Computed values

When ZrIn intermetallic (I41/amd) is calculated with DFT (r2SCAN), the quadrupole coupling size (In) is 253 MHz and the highest NQR line (In) is 42.2 MHz.
We ran rVV10 on AuO2F6 (P-1) (at 2 GPa) (remark: without LO-TO splitting) and found that its highest zone-center phonon is 1660 cm⁻¹.
When MgHfNi2 intermetallic (Fm-3m) is calculated with DFT (r2SCAN), the mean Bader basin volume (Mg) is 5.2 Å³, the mean Bader basin volume (Hf) is 14.4 Å³ and the mean Bader basin volume (Ni) is 19.4 Å³.
When AgAu2O4 (I41/a) is calculated with DFT (r2SCAN), the mean phonon frequency (Ag) is 128 cm-1, the mean phonon frequency (Au) is 160 cm-1 and the mean phonon frequency (O) is 457 cm-1.
We ran r²SCAN+D3(BJ) on C8H10ClN3O (P-1) (at p = 1.5 GPa) and found that its calculated band gap is 2.92 eV.
When Mn2VSbO6 (P21/c) (absolute temperature 300 K) is calculated with r²SCAN+U, the median free path (heat carriers) is 33 nm, the median speed (heat carriers) is 3.3 km/s and the median lifetime (heat carriers) is 9.4 ps.
When AlInAs2(001) [zincblende (100)] grown on InAs(100), fit 4 is calculated with r²SCAN+rVV10, the shortest distance across is 2.50 Å.
When PtIn3 intermetallic (Pnma) is calculated with DFT (r2SCAN), the states at the Fermi level per eV per atom of its element (Pt 5d) is 0.19, the states at the Fermi level per eV per atom of its element (In 5s) is 0.085 and the states at the Fermi level per eV per atom of its element (In 5p) is 0.20.
When BaSrIn2Cl6 (R3) is calculated with hybrid DFT (HSE06), the calculated least direct gap is 4.15 eV and the calculated band gap with spin-orbit coupling is 3.95 eV.
We ran r²SCAN with HSE06's shift on amorphous Hf0.73Sr0.15Si0.12O1.85 (remark: a learned potential made the glass) and found that its calculated Tauc gap is 5.637 eV and its refractive index at 633 nm is 1.964.
We ran DFT (r2SCAN) on the (010) facet of Zr2CoNi intermetallic (P21/m) (8.0 Å slab) and found that its surface energy is 2.07 J/m².
When Cs2RbSbF6 (Fm-3m) is calculated with DFT (r2SCAN), the lowest optical phonon at the zone centre (negative if imaginary) is -91.36 cm⁻¹, the mean electronic relative permittivity is 2.350, the long-wavelength refractive index (mean over directions) is 1.533 and the birefringence (extraordinary less ordinary index) is 0.000.